CaGa2Al2 (space group I4/mmm) | r²SCAN | ρ 3.94 g/cm3 | energy relative to competing phases -36 meV per atom | cohesive energy Ec 3.39 eV atom⁻¹ | density of states at the Fermi energy 0.31 per eV per atom
LaGaTeO6 (space group P-31c, no. 163) | r²SCAN | absolute value of the nuclear quadrupole coupling constant of oxygen 6.01 MHz | highest nuclear quadrupole resonance frequency of oxygen 1.70 MHz
MgMnSi2O6 (space group C2/c, no. 15), at 600 K | r2SCAN+U | cutoff frequency for 50% of the phonon heat transport 94 cm^-1 | cutoff frequency for 90% of the phonon heat transport 500 cm^-1
Y3Sc2Cu3 (space group Immm) | r²SCAN | reflectance (λ = 450 nm) 42 % | reflectance (λ = 550 nm) 48 % | reflectance (λ = 633 nm) 52 % | reflectance (λ = 650 nm) 54 %
W-Mn compound W3Mn (space group Cmmm, no. 65) | vdW-DF-cx | density of states within about 0.2 eV of the Fermi energy 0.680 states/eV per atom | average vF 4.623 10⁵ m/s | near-EF spin polarization 30.28 % | largest atomic spin magnetic moment 1.672 μB
K3Y2NpTe6 (space group C2/m) | r2SCAN+rVV10 | VB effective density of states at 300 K 1.1e+19 cm⁻³ | valence-band separation Ev1 − Ev2 within the VBM spin channel 0.20 eV | energy offset to the valence-band maximum of the other spin channel 0.64 eV
Fm-3m MgS(100) on Fd-3m C(100), fit 3 | r2SCAN+rVV10 | minimum distance across the interface d_min 1.80 Å
Ti2Co4CuRh (space group P4/mmm), 2 + 2 superlattice | PBEsol+DMFT | highest long-lived on-site d-electron moment in the paramagnetic (PM) phase 0.348 μB | maximum instantaneous local moment of a d shell 1.621 μB | quasiparticle mass renormalization 1.554